PBEsol+DMFT predicts that ZrCoNiSi2 (I-4m2) (+1% uniaxial strain along [001]) has an electronic specific heat coefficient C_el/T of 17.850 mJ/(mol K²).